At the r²SCAN level, orthorhombic Pt₂YSi (Pnma) shows a unit-cell volume (Z = 4) of 279.0 Å³ and a volume per atom of 17.44 Å³.

At the PBEsol level, orthorhombic TiSi₂C₂Sn (Imm2) shows a unit-cell volume of 176.7 Å³, a number of atoms in the cell of 12 and a volume per atom of 14.73 Å³.

At the r2SCAN+D3(BJ)-ATM level, tetragonal Sn₄Rh₄Ca₃Sr (I4mm) shows a unit-cell volume of 564.7 Å³, a number of formula units Z of 2 and a volume per atom of 23.53 Å³.

At the PBE level, rhombohedral Ga₂NAs (R3m) shows a unit-cell volume (hexagonal axes, Z = 3) of 208.6 Å³.

According to SevenNet-l3i5 (machine-learned potential), monoclinic Si₂GeN₄ (P2₁/m) has a unit-cell volume (14 atoms) of 157.8 Å³ and a volume per atom of 11.27 Å³.

At the r²SCAN level, tetragonal Ti₂Al₇ZnCu₁₀Se₂₀ (I4̄) shows a unit-cell volume (80 atoms) of 1745 Å³ and a volume per atom of 21.81 Å³.

At the rVV10 level, orthorhombic InScS₃ (Cmc2₁) shows a unit-cell volume of 476.6 Å³ and a number of formula units Z of 4.

According to r2SCAN+rVV10, orthorhombic TaCo₂Te₂ (Pnma) has a unit-cell volume (Z = 4) of 391.0 Å³ and a volume per atom of 19.55 Å³.

At the r²SCAN level, α-USrO₄ shows a unit-cell volume (hexagonal axes, 18 atoms) of 247.0 Å³ and a volume per atom of 13.72 Å³.

According to r²SCAN, In2NBi (P4/nmm) has a unit-cell volume (Z = 2) of 175.1 Å³ and a volume per atom of 21.88 Å³.

At the PBE level, pyrochlore Ta₂Sn₂O₇ shows a unit-cell volume (Z = 8) of 1232 Å³ and a volume per atom of 14.00 Å³.

According to PBE+D3, rocksalt LiI has a unit-cell volume of 211.8 Å³ and a number of atoms in the cell of 8.

At the r²SCAN level, hexagonal TiZrSi (P6̄2m) shows a unit-cell volume of 158.3 Å³ and a number of formula units Z of 3.

According to PBEsol, monoclinic GaPdCa (P2₁/c) has a unit-cell volume (12 atoms) of 241.5 Å³ and a volume per atom of 20.12 Å³.

According to PBEsol+D3(BJ), tetragonal CdSnTe₂ (P4/mmm) has a unit-cell volume (4 atoms) of 109.8 Å³ and a volume per atom of 27.46 Å³.

According to PBEsol, Hf2Ti2AlN5 (Imm2) has a unit-cell volume (Z = 2) of 202.3 Å³ and a volume per atom of 10.12 Å³.